{"formula": "C2H7GdO8S", "sg": "P-1, triclinic", "xc": "r²SCAN+rVV10", "stiffness matrix element C45 [GPa]": -0.8, "stiffness matrix element C46 [GPa]": 4.9, "stiffness matrix element C56 [GPa]": 1.6}
{"formula": "C7H8ClCuN3O2", "sg": "P-1, triclinic", "xc": "r²SCAN+rVV10", "heat of formation [eV atom⁻¹]": -0.29}
{"formula": "GaIr2Nb2Sb", "sg": "I-42d, tetragonal", "case": "vacancy on the Ir sublattice", "xc": "r²SCAN with HSE06 band edges", "(1+/0) charge transition level above the VBM [eV]": 0.97, "(1+/0) charge transition level below the CBM [eV]": 0.01}
{"formula": "Ho2S3", "sg": "Pnma, orthorhombic", "xc": "r2SCAN meta-GGA", "rms vibrational amplitude of Ho in the a direction at 298 K [Å]": 0.076, "u_rms(Ho) along b at 298 K [Å]": 0.071, "Ho c-axis RMS displacement at 298 K [Å]": 0.086, "rms vibrational amplitude of S in the a direction at 298 K [Å]": 0.079, "u_rms(S) along b at 298 K [Å]": 0.080, "S c-axis RMS displacement at 298 K [Å]": 0.083}
{"formula": "Ag12Al5Sn", "sg": "P-62m", "xc": "r2SCAN meta-GGA", "volumetric mass density [g cm⁻³]": 8.368, "mean distance to the closest neighbouring atom [Å]": 2.753, "average of the 11 shortest interatomic distances from the Sn site [Å]": 2.880}
{"formula": "Mg3SrSiN4", "sg": "I41/a, tetragonal", "case": "Sr on the Mg site, 16f position, fractional coordinates 0.03, 0.4, 0.06, synthesis conditions most favouring the defect", "xc": "r²SCAN with HSE06 band edges", "defect formation energy of the +1 charge state for E_F at the valence band edge [eV]": 0.67, "defect formation energy of the 0 charge state for E_F at the valence band edge [eV]": 1.47, "defect formation energy of the -1 charge state for E_F at the valence band edge [eV]": 5.24, "defect formation energy of the -2 charge state for E_F at the valence band edge [eV]": 9.18}
{"formula": "GaN", "case": "Ge–Sn defect pair (Ge_Ga–Sn_Ga)", "xc": "r2SCAN meta-GGA", "pair binding energy (Ge_Ga^1+ + Sn_Ga^1+ -> (Ge_Ga–Sn_Ga)^2+, energy released on pairing) [eV]": -0.45}
{"formula": "SnZn2Y2", "sg": "P4/mbm, tetragonal", "xc": "r2SCAN meta-GGA", "(ρλ)_max (worst transport axis) [×10⁻¹⁶ Ω m²]": 34.6}
{"formula": "Al2In4As3Sb3", "sg": "P3m1, trigonal", "xc": "r2SCAN meta-GGA", "heat of formation [eV atom⁻¹]": -0.32}
{"formula": "CuSb2Xe2F16", "sg": "P21/c, monoclinic", "xc": "r²SCAN+U+rVV10", "xenon 5p occupation number per atom": 4.6, "occupied Xe 5p band center relative to the valence band maximum [eV]": -1.78, "fluorine 2p occupation number per atom": 5.6, "occupied F 2p band center relative to the valence band maximum [eV]": -2.58}
{"formula": "AlInCuLiSe4", "sg": "I-4, tetragonal", "xc": "vdW-DF3-opt2", "conduction-band effective mass [m₀]": 0.14}
{"formula": "AlCa3Na3P4", "sg": "P63mc, hexagonal", "xc": "r2SCAN meta-GGA", "rms atomic displacement of sodium per Cartesian direction at 0 K [Å]": 0.074, "rms atomic displacement of calcium per Cartesian direction at 0 K [Å]": 0.055, "rms atomic displacement of aluminum per Cartesian direction at 0 K [Å]": 0.051, "rms atomic displacement of phosphorus per Cartesian direction at 0 K [Å]": 0.054}